DFT results

| formula | symmetry | system | method | remark | result |
|---|---|---|---|---|---|
| gamma-BeLi₂SiO₄ | - | - | r2SCAN | - | K_0 115 GPa |
| mixed-valence perovskite AuCsI₃ | - | - | HSE06+SOC | - | intrinsic conductivity per unit relaxation time (σ/τ) at T = 600 K 0.016 ×10¹⁸ per Ω m s; intrinsic conductivity per unit relaxation time (σ/τ) at T = 900 K 0.27 ×10¹⁸ per Ω m s |
| La6Bi2As3Te | C2/m | - | r²SCAN+rVV10 | - | elastic modulus c44 64.3 GPa; elastic modulus c55 31.2 GPa; elastic modulus c66 27.2 GPa; elastic modulus c15 17.0 GPa; elastic modulus c25 -9.7 GPa; elastic modulus c35 -8.2 GPa |
| hexagonal In₂Zn₃BaO₇ | P6₃mc | - | r2SCAN | - | Zn quadrupolar coupling constant C_Q (absolute value) 12.3 MHz; position of the highest-frequency peak in the zinc NQR spectrum 3.29 MHz |
| monoclinic BiIn₂La₈ | C2/m | - | r2SCAN | - | V_zz(In) 5.39 ×10²¹ V/m²; EFG asymmetry parameter η at the In site 0.11; In quadrupolar coupling constant C_Q (absolute value) 101 MHz; position of the highest-frequency peak in the indium NQR spectrum 16.8 MHz; V_zz(Bi) 9.47 ×10²¹ V/m²; EFG asymmetry parameter η at the Bi site 0.91 |
| tetragonal VTa₅Sb₂ | P4̄m2 | - | r2SCAN | - | average atomic basin volume of tantalum from Bader analysis 17.0 Å3; average atomic basin volume of vanadium from Bader analysis 12.4 Å3; average atomic basin volume of antimony from Bader analysis 22.4 Å3 |
| CeCl6F2 | P-1 | - | HSE06 | - | calculated electronic band gap 1.7 eV |
| Au(111) deposited on Lu₂WO₆(001), fit 4 | - | - | r²SCAN+rVV10 with HSE06 band edges | this method failed a lab check: a barrier's change between two metals on one substrate | E_c − E_F at the interface 1.26 eV; E_F − E_v at the interface 3.48 eV |
| Mg2CdZnO4 | I-42m | electrons | HSE06+SOC | - | (PF/τ)_max (300 K) 2.3 ×10¹⁰ W/(m K² s); (PF/τ)_max (600 K) 6.3 ×10¹⁰ W/(m K² s); (PF/τ)_max (900 K) 11 ×10¹⁰ W/(m K² s) |
| rhombohedral Co₃TeO₆ | R3 | - | r²SCAN+U | - | energy separation to the next valence band of the same spin 0.00 eV |
| cubic SnGa₆Sr₁₂ | Im3̄ | - | r2SCAN | - | 4d-projected local density of states at the Fermi level per eV per strontium atom 0.59; 4s-projected local density of states at the Fermi level per eV per gallium atom 0.027; 4p-projected local density of states at the Fermi level per eV per gallium atom 1.06; 5s-projected local density of states at the Fermi level per eV per tin atom 0.008; 5p-projected local density of states at the Fermi level per eV per tin atom 0.19 |
| hexagonal CoFe₃Sc₂ | P6₃/mmc | - | r2SCAN | - | intraband plasma frequency 2.93 eV; root-mean-square Fermi velocity 3.62 ×10⁵ m/s; figure of merit ρ_0λ 24.5 ×10⁻¹⁶ Ω m²; minimum plasma energy ħω_p 2.88 eV; plasma frequency along the direction where it is highest 3.02 eV; ρλ along the most favorable axis 21.1 ×10⁻¹⁶ Ω m² |